First-principles data

* orthorhombic CeFeB4 in Cmmm: r2SCAN unit cell volume (Z = 4) 241.2 Å³
* cubic sodium niobium oxide (NaNbO3) in Pm-3m: LDA unit cell volume 59.99 Å³, number of atoms in the cell 5